First-principles data

rhombohedral V3GaCoSe8 [R3m] by r2SCAN → Cv(50 K) 84 J/(mol K), Cv(100 K) 196 J/(mol K), Cv(200 K) 280 J/(mol K), Cv(298 K) 303 J/(mol K), Cv(600 K) 318 J/(mol K), Cv(1000 K) 322 J/(mol K)
monoclinic ZnAsF5 [C2/c] by r2SCAN → Cv(50 K) 38.5 J/(mol K), Cv(100 K) 81.2 J/(mol K), Cv(200 K) 128.8 J/(mol K), Cv(298 K) 149.1 J/(mol K), Cv(600 K) 167.3 J/(mol K), Cv(1000 K) 171.5 J/(mol K)
orthorhombic In11Ni6La5 [Cmmm] by r2SCAN → Cv(50 K) 251 J/(mol K), Cv(100 K) 431 J/(mol K), Cv(200 K) 515 J/(mol K), Cv(298 K) 532 J/(mol K), Cv(600 K) 546 J/(mol K), Cv(1000 K) 548 J/(mol K)
La3BeInS7 [P63] by r2SCAN → Cv(50 K) 77 J/(mol K), Cv(100 K) 167 J/(mol K), Cv(200 K) 246 J/(mol K), Cv(298 K) 272 J/(mol K), Cv(600 K) 292 J/(mol K), Cv(1000 K) 296 J/(mol K)
tetragonal MgP2 [P43212] by r2SCAN → Cv(50 K) 11.7 J/(mol K), Cv(100 K) 29.7 J/(mol K), Cv(200 K) 53.7 J/(mol K), Cv(298 K) 63.6 J/(mol K), Cv(600 K) 71.7 J/(mol K), Cv(1000 K) 73.8 J/(mol K)
monoclinic ZrSe2S [P21/m] by r²SCAN+rVV10 → Cv(50 K) 28.8 J/(mol K), Cv(100 K) 59.2 J/(mol K), Cv(200 K) 84.8 J/(mol K), Cv(298 K) 92.4 J/(mol K), Cv(600 K) 98.0 J/(mol K), Cv(1000 K) 99.2 J/(mol K)
Mg2ScWO6 [P1] by r²SCAN+U → Cv(50 K) 16 J/(mol K), Cv(100 K) 61 J/(mol K), Cv(200 K) 143 J/(mol K), Cv(298 K) 187 J/(mol K), Cv(600 K) 230 J/(mol K), Cv(1000 K) 242 J/(mol K)
trigonal RhCaF6 [P312] by r2SCAN → Cv(50 K) 39.2 J/(mol K), Cv(100 K) 86.4 J/(mol K), Cv(200 K) 142.4 J/(mol K), Cv(298 K) 167.2 J/(mol K), Cv(600 K) 190.4 J/(mol K), Cv(1000 K) 196.0 J/(mol K)